Computed values

Calculations on Pb_Bi in VBiCa2O6 (space group Cmc2_1, orthorhombic) with r²SCAN with HSE06 band edges yield a unpaired electrons (charge +1) of 0.00, a unpaired electrons (charge 0) of 1 and a unpaired electrons (charge -1) of 0.00. With r²SCAN+rVV10 with HSE06 band edges, we obtain for V_F in C20H4F10O6 (space group P2_1/c, monoclinic) (4e site (0.1, 0.03, 0.67)) a unpaired electrons (charge +1) of 0.00, a unpaired electrons (charge 0) of 1 and a unpaired electrons (charge -1) of 0.00. Calculations on interstitial Cu in BN (space group F-43m) with r²SCAN with HSE06 band edges yield a unpaired electrons (charge +2) of 1, a unpaired electrons (charge +1) of 0.00, a unpaired electrons (charge 0) of 1 and a unpaired electrons (charge -1) of 0.00. With r²SCAN with HSE06 band edges, we obtain for Nb_Ti in ordered Hf0.75Ti0.25O2 (space group P-1, triclinic) (remark: further charges may be stable) a unpaired electrons (charge +1) of 0.00 and a unpaired electrons (charge 0) of 1. With r²SCAN with HSE06 band edges, we obtain for Sc_Ta in B-tantala (remark: further charges may be stable) a unpaired electrons (charge 0) of 0.00, a unpaired electrons (charge -1) of 1 and a unpaired electrons (charge -2) of 0.00. With r²SCAN with HSE06 band edges, we obtain for C_N in ordered In0.25Ga0.75N (space group Cm, monoclinic) (position 2a, x/a = 0.69, y/b = 0, z/c = 0.69) (remark: further charges may be stable) a unpaired electrons (charge 0) of 1 and a unpaired electrons (charge -1) of 0.00. With r²SCAN with HSE06 band edges, we obtain for Al_Si in CdBeSi2P4 (space group I-4, tetragonal) (Wyckoff site 2b, x = 0, y = 0, z = 0.5) a unpaired electrons (charge 0) of 1 and a unpaired electrons (charge -1) of 0.00. Calculations on V_F in niobium oxytrifluoride (space group Cmcm, orthorhombic) (Wyckoff site 8g, x = 0.22, y = 0.29, z = 0.25) with r²SCAN+rVV10 with HSE06 band edges (remark: further charges may be stable) yield a unpaired electrons (charge +1) of 0.00 and a unpaired electrons (charge 0) of 1.